Sc8CP3S3 (R-3m) / r2SCAN / spectral position of the reflectivity minimum 650 nm / R at the reflectance dip 19 %
FeSi-type AuBe / r2SCAN / spectral position of the reflectivity minimum 480 nm / R at the reflectance dip 47 %
cubic MgPd2Al (Fm-3m) / r2SCAN / spectral position of the reflectivity minimum 420 nm / R at the reflectance dip 27 %
hexagonal YNi3Be2 (P6/mmm) / r2SCAN / spectral position of the reflectivity minimum 410 nm / R at the reflectance dip 39 %
cubic Ni2CuSn (Fm-3m) / r2SCAN / spectral position of the reflectivity minimum 440 nm / R at the reflectance dip 33 %
hexagonal La2NiBeI (P-6m2) / r²SCAN+rVV10 / spectral position of the reflectivity minimum 480 nm / R at the reflectance dip 39 %
cubic Sc6Co7Al16 (Fm-3m) / r2SCAN / spectral position of the reflectivity minimum 540 nm / R at the reflectance dip 46 %
LaZrRh2 (P4/mmm) / r2SCAN / spectral position of the reflectivity minimum 440 nm / R at the reflectance dip 40 %